Simulation summary

La2Ir2Al in Cmce by r2SCAN meta-GGA → E_hull 30 meV/atom, E_coh per atom 5.99 eV atom⁻¹, D(E_F) 0.79 per eV per atom, bare electronic specific heat coefficient γ 9.35 mJ/(mol K²), crystal density 10.25 g/cm^3, energy of formation including the spin-orbit interaction -0.834 eV atom⁻¹
Ag8Mg16Al7SbTe32 in I-42m by a learned potential, harmonic, at constant volume, without any electrons' part, on a structure that the potential relaxed and DFT didn't → harmonic vibrational heat capacity at T = 298 K using a machine-learning force field (MLFF) 1504 J/(mol K)
K3NaMn2Cl9 in P-3m1 by r2SCAN+U+rVV10 → E_hull 32 meV/atom, D(E_F) 0.14 per eV per atom, bare electronic specific heat coefficient γ 5.0 mJ/(mol K²), crystal density 2.52 g/cm^3
Tl3Cr2ZrSe6 in C2/m by r2SCAN+rVV10 → E_hull 18 meV/atom, E_coh per atom 3.93 eV atom⁻¹, D(E_F) 0.20 per eV per atom, bare electronic specific heat coefficient γ 5.6 mJ/(mol K²), crystal density 7.30 g/cm^3, energy of formation including the spin-orbit interaction -0.840 eV atom⁻¹
WMoRh2 in P4/mmm by PET-OMAD-S (machine-learned potential) → frequency of the lowest Γ-point optical mode (negative values denote imaginary frequencies) 117.6 cm⁻¹, mean linear thermal expansivity at 300 K 9.679 ppm/°C, basal-plane linear expansion coefficient α_⊥ at 300 K 9.849 ppm/°C, linear thermal expansion coefficient parallel to the c axis at 300 K 9.338 ppm/°C, Gruneisen gamma at 300 K 2.804, heat capacity at constant pressure (300 K) 97.20 J/(mol K)
PtSn4 in Ccce by r2SCAN meta-GGA → C_V,m at 50 K 65.0 J/(mol K), C_V,m at 100 K 103.0 J/(mol K), C_V,m at 200 K 118.5 J/(mol K), C_V,m at 298 K 122.0 J/(mol K), C_V,m at 600 K 124.0 J/(mol K), C_V,m at 1000 K 124.5 J/(mol K)
cotunnite (PbCl2) in Pnma by DFT (PBEsol) → frequency of the lowest Γ-point optical mode (negative values denote imaginary frequencies) 26.44 cm⁻¹, mean linear thermal expansivity at 300 K 26.13 ppm/°C, Gruneisen gamma at 300 K 1.393, heat capacity at constant pressure (300 K) 74.94 J/(mol K), standard entropy at 298.15 K 133.65 J/(mol K); vs measured: linear thermal expansion coefficient 31 10⁻⁶/K (293 to 393 K), heat capacity 77.1 J/(mol K) (298 K), standard entropy 32.5 cal/(mol K) (single crystal, 298 K, emf cell measurements)
fergusonite lutetium tantalate (LuTaO4) in C2/c by r2SCAN meta-GGA → vibrational entropy at 50 K 9.0 J/(mol K), vibrational entropy at 100 K 33.0 J/(mol K), vibrational entropy at 200 K 81.6 J/(mol K), vibrational entropy at 298 K 122.4 J/(mol K), vibrational entropy at 600 K 211.2 J/(mol K), vibrational entropy at 1000 K 283.8 J/(mol K)
Ni4ZnAl3 in P4/mmm by r2SCAN meta-GGA → E_hull 1 meV/atom, E_coh per atom 4.43 eV atom⁻¹, D(E_F) 0.44 per eV per atom, bare electronic specific heat coefficient γ 8.32 mJ/(mol K²), crystal density 6.76 g/cm^3
Ca2Rh3Zn in R-3m by PBEsol+DMFT → electronic specific-heat coefficient γ 9.372 mJ/(mol K²)
Hf2WRu5B2 in P4/mbm by r2SCAN meta-GGA → E_hull 0.0 meV/atom, E_coh per atom 7.10 eV atom⁻¹, D(E_F) 0.18 per eV per atom, bare electronic specific heat coefficient γ 4.1 mJ/(mol K²), crystal density 13.14 g/cm^3, energy of formation including the spin-orbit interaction -0.649 eV atom⁻¹
Ca2HfTaAs4 in P2/m by r2SCAN meta-GGA → E_hull 43 meV/atom, E_coh per atom 4.86 eV atom⁻¹, D(E_F) 0.30 per eV per atom, bare electronic specific heat coefficient γ 5.68 mJ/(mol K²), crystal density 7.02 g/cm^3, energy of formation including the spin-orbit interaction -1.116 eV atom⁻¹
Pd3PtS4 in Fmmm by PET-OMAD-S (machine-learned potential) → mean linear thermal expansivity at 300 K 8.793 ppm/°C, Gruneisen gamma at 300 K 1.315, heat capacity at constant pressure (300 K) 177.36 J/(mol K), standard entropy at 298.15 K 231.52 J/(mol K)
Bi2OSe2 in Cmc2_1 by r2SCAN+rVV10 → C_V,m at 50 K 55.0 J/(mol K), C_V,m at 100 K 88.5 J/(mol K), C_V,m at 200 K 110.5 J/(mol K), C_V,m at 298 K 117.5 J/(mol K), C_V,m at 600 K 123.0 J/(mol K), C_V,m at 1000 K 124.0 J/(mol K)
amorphous Ge31Se53Te16 by r2SCAN+rVV10 (remark: a learned potential made the glass) → lattice vibrational entropy at 300 K 4.96 k_B per atom, zero-point vibrational energy 26.7 meV/atom
Ba3TeSe2 in P-3m1 by r2SCAN+rVV10 → vibrational entropy at 50 K 49.8 J/(mol K), vibrational entropy at 100 K 126.6 J/(mol K), vibrational entropy at 200 K 222.0 J/(mol K), vibrational entropy at 298 K 279.6 J/(mol K), vibrational entropy at 600 K 383.4 J/(mol K), vibrational entropy at 1000 K 459.6 J/(mol K)